First-principles data

Compound  Space group  Functional  Result
monoclinic PdSrGe  P21/c, No. 14  DFT (r2SCAN)  mean Bader basin volume (Sr) 19.9 Å³; mean Bader basin volume (Pd) 25.5 Å³; mean Bader basin volume (Ge) 25.3 Å³
orthorhombic Fe10Er9Ge10  Immm, No. 71  DFT (r2SCAN)  mean Bader basin volume (Er) 16.0 Å³; mean Bader basin volume (Fe) 14.2 Å³; mean Bader basin volume (Ge) 22.4 Å³
tetragonal Pt2RhMg  P4/mmm, No. 123  DFT (r2SCAN)  mean Bader basin volume (Mg) 4.9 Å³; mean Bader basin volume (Rh) 16.5 Å³; mean Bader basin volume (Pt) 19.0 Å³
tetragonal SnGaCuNiLa  P4/nmm, No. 129  DFT (r2SCAN)  mean Bader basin volume (La) 22.1 Å³; mean Bader basin volume (Ni) 16.8 Å³; mean Bader basin volume (Cu) 16.5 Å³; mean Bader basin volume (Ga) 17.2 Å³; mean Bader basin volume (Sn) 24.4 Å³